{"formula": "AgLaTeSe", "sg": "R-3m", "xc": "r²SCAN+rVV10", "bandgap pressure coefficient αP [meV/GPa]": -11.4, "calculated slope of Eg versus the natural logarithm of volume [eV]": 0.61, "calculated hydrostatic deformation potential of the lowest direct gap (dE/d ln V) [eV]": 0.13, "inverse volume compressibility [GPa]": 53.4}
{"formula": "Tb2Ba3O5Cl2", "sg": "I4/mmm", "xc": "r2SCAN meta-GGA", "remark": "4f levels left out", "bandgap pressure coefficient αP [meV/GPa]": -19.2, "calculated slope of Eg versus the natural logarithm of volume [eV]": 1.35, "calculated hydrostatic deformation potential of the lowest direct gap (dE/d ln V) [eV]": 1.29, "inverse volume compressibility [GPa]": 70.5}
{"formula": "tetradymite-type Bi2TeSe2", "xc": "r²SCAN+rVV10", "bandgap pressure coefficient αP [meV/GPa]": -97.9, "calculated slope of Eg versus the natural logarithm of volume [eV]": 2.99, "calculated hydrostatic deformation potential of the lowest direct gap (dE/d ln V) [eV]": 2.99, "inverse volume compressibility [GPa]": 30.5}
{"formula": "Ag2MgGeTe4", "sg": "I-42m", "xc": "r²SCAN+rVV10", "bandgap pressure coefficient αP [meV/GPa]": 41.6, "calculated slope of Eg versus the natural logarithm of volume [eV]": -1.87, "calculated hydrostatic deformation potential of the lowest direct gap (dE/d ln V) [eV]": -1.87, "inverse volume compressibility [GPa]": 45.0}
{"formula": "TiCrO4", "sg": "C2/m", "xc": "r²SCAN+U", "bandgap pressure coefficient αP [meV/GPa]": -2.1, "calculated slope of Eg versus the natural logarithm of volume [eV]": 0.40, "calculated hydrostatic deformation potential of the lowest direct gap (dE/d ln V) [eV]": -0.70, "logarithmic volume derivative of the magnetic moment": 0.98, "inverse volume compressibility [GPa]": 193}
{"formula": "Sr3LaMn2W2O12", "sg": "P1", "xc": "r²SCAN+U", "bandgap pressure coefficient αP [meV/GPa]": -15.5, "calculated slope of Eg versus the natural logarithm of volume [eV]": 2.20, "calculated hydrostatic deformation potential of the lowest direct gap (dE/d ln V) [eV]": 2.10, "logarithmic volume derivative of the magnetic moment": 0.16, "inverse volume compressibility [GPa]": 142}
{"formula": "C14H28N2O8", "sg": "P-1", "xc": "r²SCAN+rVV10", "bandgap pressure coefficient αP [meV/GPa]": -42.7, "calculated slope of Eg versus the natural logarithm of volume [eV]": 0.86, "calculated hydrostatic deformation potential of the lowest direct gap (dE/d ln V) [eV]": 0.61, "inverse volume compressibility [GPa]": 20.1}
{"formula": "C3H6O2", "sg": "P21/c", "xc": "r²SCAN+rVV10", "bandgap pressure coefficient αP [meV/GPa]": -66.3, "calculated slope of Eg versus the natural logarithm of volume [eV]": 0.73, "calculated hydrostatic deformation potential of the lowest direct gap (dE/d ln V) [eV]": 0.34, "inverse volume compressibility [GPa]": 11.1}
{"formula": "NbP2S8", "sg": "P-4n2", "xc": "r2SCAN meta-GGA", "bandgap pressure coefficient αP [meV/GPa]": -148, "calculated slope of Eg versus the natural logarithm of volume [eV]": 1.67, "calculated hydrostatic deformation potential of the lowest direct gap (dE/d ln V) [eV]": 1.70, "inverse volume compressibility [GPa]": 11.3}
{"formula": "SnGa2MgO6", "sg": "R3", "xc": "r2SCAN meta-GGA", "bandgap pressure coefficient αP [meV/GPa]": 43.4, "calculated slope of Eg versus the natural logarithm of volume [eV]": -8.32, "calculated hydrostatic deformation potential of the lowest direct gap (dE/d ln V) [eV]": -8.65, "inverse volume compressibility [GPa]": 192}
{"formula": "CaBe2N2", "sg": "I4/mcm", "xc": "r2SCAN meta-GGA", "bandgap pressure coefficient αP [meV/GPa]": 25.3, "calculated slope of Eg versus the natural logarithm of volume [eV]": -2.51, "calculated hydrostatic deformation potential of the lowest direct gap (dE/d ln V) [eV]": -2.87, "inverse volume compressibility [GPa]": 99.2}
{"formula": "Zn4P6ON12", "sg": "I-43m", "xc": "r2SCAN meta-GGA", "bandgap pressure coefficient αP [meV/GPa]": 29.2, "calculated slope of Eg versus the natural logarithm of volume [eV]": -4.94, "calculated hydrostatic deformation potential of the lowest direct gap (dE/d ln V) [eV]": -4.20, "inverse volume compressibility [GPa]": 169}